When Sr2MnOS3 (space group P2) is calculated with r²SCAN, the cell volume is 600.3 Å³ and the number of atoms in the cell is 28.
We ran r²SCAN on CsCuLa$_2$Se$_4$ (space group Cmcm) and found that its unit-cell volume (32 atoms) is 975.7 Å³ and its volume per atom is 30.49 Å³.
When BiSSb$_3$SeTe$_4$ (space group Cm) is calculated with PBE+D3(BJ), the unit cell volume is 593.9 Å³, the number of atoms in the cell is 20 and the volume per atom is 29.70 Å³.
When Co$_3$Fe$_4$Ni (space group P4/mmm) is calculated with GGA-PBE, the unit cell volume (Z = 1) is 91.90 Å³.
We ran r2SCAN+rVV10 on RhSbSe$_5$Zr (space group P6$_3$mc) and found that its conventional cell volume (16 atoms) is 374.1 Å³.
We ran GGA-PBEsol on face-centered cubic Ni and found that its volume of the conventional unit cell is 41.73 Å³ and its number of atoms in the cell is 4.
We ran PET-OMat-S (machine-learned potential) on AlN$_3$Ti$_2$ (space group C2/m) and found that its unit cell volume is 223.5 Å³ and its number of atoms in the cell is 24.
We ran r²SCAN on CuMoNi$_2$ (space group P4/mmm) and found that its unit cell volume (Z = 1) is 47.69 Å³.
When the cesium sodium aluminum chloride Cs2NaAlCl6 (space group Fm-3m) is calculated with r2SCAN+rVV10, the volume of the unit cell (Z = 4) is 1057 Å³ and the volume per atom is 26.42 Å³.
We ran r²SCAN on Cu$_3$S$_8$Ta$_2$Tl$_3$ (space group C2) and found that its conventional cell volume is 802.6 Å³ and its number of atoms in the cell is 32.
When CuInLu (space group P$\bar{6}$2m) is calculated with r²SCAN, the unit cell volume is 178.3 Å³, the number of formula units Z is 3 and the volume per atom is 19.81 Å³.
We ran r2SCANh on CN$_{26}$Y$_{27}$ (space group Fm$\bar{3}$m) and found that its unit cell volume is 3171 Å³ and its number of atoms in the cell is 216.
When CdS$_3$SeZn$_3$ (space group R3m) is calculated with GGA-PBEsol, the unit-cell volume (hexagonal axes) is 511.4 Å³, the number of formula units Z is 3 and the volume per atom is 21.31 Å³.
We ran rVV10 on monoclinic Ba$_2$BiO$_6$Sb and found that its volume of the conventional unit cell is 325.8 Å³ and its number of atoms in the cell is 20.
When MgTa2O6 (space group Pbcn) is calculated with r²SCAN, the unit cell volume (Z = 4) is 407.9 Å³.
We ran r²SCAN on GaHf$_4$N$_2$ (space group P6$_3$/mmc) and found that its unit-cell volume is 216.3 Å³ and its number of formula units Z is 2.
When Br$_6$KNaSr$_2$ (space group R3) is calculated with LDA, the cell volume V (hexagonal axes) is 1003 Å³ and the number of formula units Z is 3.
We ran r²SCAN on Bi$_2$Mg$_3$ (space group R$\bar{3}$c) and found that its unit cell volume (hexagonal axes) is 864.4 Å³, its number of formula units Z is 6 and its volume per atom is 28.81 Å³.
We ran vdW-DF3-opt1 on AuCa$_2$Sb (space group P4/mmm) and found that its unit-cell volume is 100.3 Å³ and its number of formula units Z is 1.
We ran SOGGA11 on MoP (space group I4$_1$md) and found that its volume of the unit cell (Z = 4) is 116.9 Å³.
When Au$_5$V (space group P4/mmm) is calculated with TM (remark: not the ground state; doubtful), the unit cell volume (6 atoms) is 98.59 Å³.
We ran HSE06+D3 on Ag$_3$CuSTe (space group I2$_1$3) and found that its unit cell volume is 935.5 Å³ and its number of atoms in the cell is 48.
When Cu (space group Fm$\bar{3}$m) is calculated with PET-OMat-S (machine-learned potential), the cell volume V is 47.13 Å³ and the number of atoms in the cell is 4.
We ran GGA-PBEsol on AuCu3-type Al$_3$U and found that its conventional cell volume (4 atoms) is 75.32 Å³.
We ran PET-OMat-S (machine-learned potential) on Cr$_5$S$_4$ (space group I4/m) (remark: not the ground state) and found that its unit-cell volume (18 atoms) is 241.9 Å³.
We ran r²SCAN on Au$_3$Ge$_4$IrLa$_2$ (space group P4mm) and found that its volume of the conventional unit cell (Z = 1) is 204.2 Å³.
We ran GGA-PBEsol on Al$_5$CuFeLa (space group Imm2) and found that its volume of the unit cell (Z = 2) is 272.9 Å³ and its volume per atom is 17.06 Å³.
When Ni4Al3In5 (space group P-43m) is calculated with MS1, the unit-cell volume is 212.4 Å³ and the number of formula units Z is 1.
When ordered Hf$_{0.5}$Zr$_{0.5}$O$_2$ (space group Pmmn) is calculated with LDA, the volume of the conventional unit cell is 128.0 Å³ and the number of atoms in the cell is 12.
We ran MACE-MPA-0 (machine-learned potential) on Ni2Te (space group P63/mmc) and found that its volume of the conventional unit cell is 92.85 Å³ and its number of formula units Z is 2.
We ran r²SCAN on MgPdZn (space group Cmcm) and found that its unit cell volume (12 atoms) is 197.5 Å³ and its volume per atom is 16.46 Å³.
We ran GFN1-xTB (tight binding) on zinc blende AsIn (space group F$\bar{4}$3m) and found that its unit cell volume (8 atoms) is 225.3 Å³ and its volume per atom is 28.16 Å³.